{"compound": "RbPb3", "space_group": "P63/mmc", "method": "DFT (r2SCAN)", "ratio of the density of states at the Fermi level to its mean on the fuller side": 0.86, "mean density of states on the fuller side [per eV per atom]": 0.49}